Calculated properties

Formula; Space group; System; Functional; Remark; Formation energy for EF in the middle of the band gap [eV]
gamma-Ca2SiO4; -; F(O), 4c site (0.04, 0.25, 0.7), most favorable growth conditions for this defect; r2SCAN with HSE06 band edges; -; 0.27
stannite-type HgCu2SiTe4; -; F(Te), optimal growth conditions for forming the defect; r2SCAN+rVV10 with HSE06 band edges; -; 1.77
LaHPo; P-6m2, hexagonal; V(H), optimal growth conditions for forming the defect; r2SCAN with HSE06 band edges; -; -0.48
CaGe4O9; C2, monoclinic; F(O), 4c site (0.22, 0.67, 0.4), most favorable growth conditions for this defect; r2SCAN with HSE06 band edges; -; 0.20
Be2SeS; I-42d, tetragonal; Se(S), optimal growth conditions for forming the defect; r2SCAN with HSE06 band edges; -; 0.03
Mg3BN3; P4/mmm, tetragonal; Mg(i), optimal growth conditions for forming the defect; r2SCAN with HSE06 band edges; further charges may be stable; 3.63
Ra2B5O9I; Pnn2, orthorhombic; Be(B), 4c site (0.18, 0.3, 0.5), most favorable growth conditions for this defect; r2SCAN with HSE06 band edges; further charges may be stable; 0.83
GaIn2F5; C2/c, monoclinic; H(i), optimal growth conditions for forming the defect; r2SCAN+rVV10 with HSE06 band edges; -; 1.47
Mg2TeSe; I-42d; Li on Mg's site, in the growth that favours it most; r2SCAN+rVV10 with HSE06 band edges; -; 0.41
BiBO3; P2_1/c, monoclinic; Eu(Bi), optimal growth conditions for forming the defect; r2SCAN with HSE06 band edges; -; 0.53
Ag5SbS4; Cmc2_1, orthorhombic; Sn(Sb), optimal growth conditions for forming the defect; r2SCAN with HSE06 band edges; further charges may be stable; 0.51
wurtzite InSb; -; Ni(In), optimal growth conditions for forming the defect; r2SCAN+rVV10 with HSE06 band edges; further charges may be stable; 1.70
ZrSnF6; P2/c; Dy on Sn's site, in the growth that favours it most; r2SCAN+rVV10 with HSE06 band edges; -; 0.95
matlockite-type SrClF; P4/nmm; Tb on Sr's site, in the growth that favours it most; r2SCAN with HSE06 band edges; further charges may be stable; -1.47
V2Nb2SrO11; Cm, monoclinic; Vac(O), 4b site (0.47, 0.26, 0.74), under growth conditions most favorable to the defect; r2SCAN with HSE06 band edges; "further charges may be stable; By its imaginary polar vibration the perfect crystal would distort at 0 K, and these numbers are for the undistorted form"; -1.15
Cd2HgMgS4; I-42m, tetragonal; La(Hg), optimal growth conditions for forming the defect; r2SCAN+rVV10 with HSE06 band edges; -; 1.07
Ag4CdSi2S7; Cc; Sm on Cd's site, in the growth that favours it most; r2SCAN with HSE06 band edges; -; 1.26
LaAs2; Cc, monoclinic; O(As), 4a site, fractional coordinates 0.2, 0.38, 0.1, growth limit where the defect forms most readily; r2SCAN with HSE06 band edges; -; 1.51
scheelite-type YVO4; I41/a; interstitial V, in the growth that favours it most; r2SCAN with HSE06 band edges; -; 0.11
tetragonal scheelite VBiO4; -; Vac(V), optimal growth conditions for forming the defect; r2SCAN with HSE06 band edges; -; 4.20
MgBaTe2O7; Ama2, orthorhombic; F(O), 8c site (0.01, 0.34, 0.81), most favorable growth conditions for this defect; r2SCAN with HSE06 band edges; -; 0.16
21R-SiC; -; V(Si), 3a site, fractional coordinates 0, 0, 0.62, growth limit where the defect forms most readily; r2SCAN with HSE06 band edges; -; 5.90
AlLiK2P2; Ibam, orthorhombic; P(i), optimal growth conditions for forming the defect; r2SCAN with HSE06 band edges; -; 1.97
Sc2ZnS4 thiospinel; -; Zn(Sc), optimal growth conditions for forming the defect; r2SCAN with HSE06 band edges; -; 1.39
CuZn2InSe4; I-42m; interstitial H, in the growth that favours it most; r2SCAN with HSE06 band edges; further charges may be stable; 1.63
PbSe; Cmcm, orthorhombic; V(Pb), optimal growth conditions for forming the defect; r2SCAN+rVV10 with HSE06 band edges; further charges may be stable; 0.27
Sc2Se3; C2/m, monoclinic; N(Se), Wyckoff position 4i (0.26, 0, 0.75), at the chemical potential limit that most favours the defect; r2SCAN with HSE06 band edges; -; 1.40
Ti3Mg2O8; P6_3mc, hexagonal; Al(Mg), growth environment in which the defect forms most readily, lattice site 2b (1/3, 2/3, 0.39); r2SCAN with HSE06 band edges; further charges may be stable; -1.70
CrMgO4; Cmcm, orthorhombic; V(Mg), at the chemical potentials of the host's decomposition phases; r2SCAN with HSE06 band edges; further charges may be stable; 4.15
MoMgN2; P6_3/mmc, hexagonal; H(i), optimal growth conditions for forming the defect; r2SCAN with HSE06 band edges; further charges may be stable; 3.26
zinc-blende ZnS; -; As(S), optimal growth conditions for forming the defect; r2SCAN with HSE06 band edges; -; 0.83
SrAs; P-62m, hexagonal; V(As), 4h position, fractional coordinates 1/3, 2/3, 0.21, in the growth environment where the defect forms most easily; r2SCAN+rVV10 with HSE06 band edges; further charges may be stable; 0.72